1. RbBiMnTe3 in P21/m: r²SCAN+rVV10 mean electron effective mass 0.56 electron masses
2. Y3PtAl5 in P-62m: r2SCAN states at Fermi level with spin-orbit coupling 0.27 per eV per atom, cohesive energy with spin-orbit coupling 4.73 eV/atom
3. NdZn2 in Imma: r2SCAN shear modulus 25.6 GPa, Young's modulus 66.9 GPa, Poisson ratio 0.31, density 7.21 g/cm³, hydrostatic bulk modulus 56.3 GPa, universal anisotropy index 0.81
4. Pd6Sn2S in P-62m: r2SCAN field gradient Vzz (Sn) 15.3 ×10²¹ V/m², field gradient's asymmetry (Sn) 0.00, field gradient Vzz (S) -2.79 ×10²¹ V/m², field gradient's asymmetry (S) 0.00, quadrupole coupling size (S) 4.68 MHz, highest NQR line (S) 2.34 MHz